First-principles data

Pt2Pd3Sb2 [C2/m]; r2SCAN meta-GGA; mean atomic volume 17.7 Å3/atom
Pd2Se3 [R-3c]; r2SCAN meta-GGA; mean atomic volume 20.4 Å3/atom
Sn2Ga2O5 [P2/c]; r2SCAN+rVV10; mean atomic volume 14.2 Å3/atom
MgPtGa [P63/mmc]; r2SCAN meta-GGA; mean atomic volume 16.2 Å3/atom
Sn2GaAlSr2H2 [P3m1]; r2SCAN meta-GGA; mean atomic volume 22.3 Å3/atom
USr3N4 [Fmm2]; r2SCAN meta-GGA; mean atomic volume 17.6 Å3/atom
Al3NiTi3Si2 [P-62m]; r2SCAN meta-GGA; mean atomic volume 14.5 Å3/atom
CuAgSb [F-43m]; HISS; mean atomic volume 19.6 Å3/atom